DFT results

At the BLYP level, rhombohedral SrZnC2O6 (R-3) shows a lowest optical phonon at the zone centre (negative if imaginary) of 83.20 cm⁻¹.

At the PBEsol level, tetragonal PbTiO3 (P4mm) (+0.75% shear strain between [001] and [100]) shows a lowest optical phonon at the zone centre (negative if imaginary) of 93.62 cm⁻¹, a mean electronic relative permittivity of 6.990 and a long-wavelength refractive index (mean over directions) of 2.644. Measurements on unstrained PbTiO3 (P4mm) find an electronic permittivity of 7 (300 K). Measurements on unstrained PbTiO3 (tetragonal, P4mm) find a refractive index of 2.75 (at 589 nm).